r2SCAN predicts that a-Co<sub>48</sub>Fe<sub>31</sub>Zr<sub>6</sub>B<sub>15</sub> (at.%) (remark: a learned potential made the glass) has a density (d) of 7.899 g/cc and an energy of formation ΔE<sub>f</sub> of -0.018 eV per atom.